DFT results

- monoclinic NaGaCl$_3$ [No. 11]: r2SCAN+rVV10 Ga 4s electron count per atom (filled states) 1.0, occupied Ga 4s band centre relative to the VBM -6.00 eV, Ga 4p electron count per atom (filled states) 1.6, Cl 3p electron count per atom (filled states) 5.5, occupied Cl 3p band centre relative to the VBM -2.04 eV
- monoclinic Y$_2$NBr$_2$Cl [No. 12]: r2SCAN+rVV10 average Bader volume per Y atom 14.3 Å^3, average Bader volume per N atom 18.0 Å^3, average Bader volume per Br atom 34.3 Å^3, average Bader volume per Cl atom 27.1 Å^3